crystal  symmetry  theory  result
rock-salt PbTe  Fm-3m  GFN1-xTB (tight binding)  volume of the unit cell (Z = 4) 241.6 Å³; volume per atom 30.21 Å³
Rb3Br2Cl  #63  r2SCAN  unit-cell volume 952.7 Å³; number of atoms in the cell 24
K7TaO6  #146  OFR2  conventional cell volume (hexagonal axes, 42 atoms) 736.6 Å³
CoCu2GeAs3  #12  r2SCAN+rVV10  cell volume 2190 Å³; number of formula units Z 20; volume per atom 15.64 Å³
V2Mn  #139  r2SCAN  unit cell volume 73.98 Å³; number of atoms in the cell 6
HgPbO3  #155  PET-OMAD-S (machine-learned potential)  volume of the conventional unit cell (hexagonal axes, Z = 6) 434.6 Å³
A15 Nb3Ge  Pm-3n  r2SCAN  unit-cell volume 136.1 Å³; number of atoms in the cell 8; volume per atom 17.01 Å³
ThCr2Si2-type SrCo2Si2  #139  r2SCAN  volume of the conventional unit cell (10 atoms) 165.7 Å³
BaPd2Sn  P63/mmc  r2SCAN  volume of the conventional unit cell 208.1 Å³; number of formula units Z 2
Bi2Se3  P21/m  r2SCANh+SOC  unit-cell volume (10 atoms) 320.5 Å³; volume per atom 32.05 Å³
AgIrS2  #164  MACE-MPA-0+D3(BJ) (machine-learned potential)  unit cell volume (4 atoms) 69.07 Å³
Al2BiSbO8  Immm  LDA  cell volume V (24 atoms) 253.9 Å³